DFT results

| Compound | Space group | Functional | Remark | Result |
|---|---|---|---|---|
| Ba2Cu2ZrSe5 | C2/m, no. 12 | r2SCAN+rVV10 | may be too low, without LO-TO splitting | highest phonon frequency 227 cm-1 |
| calcium zinc oxysulfide | P63mc, no. 186 | DFT (PBEsol) | - | volume 17 Å³/atom |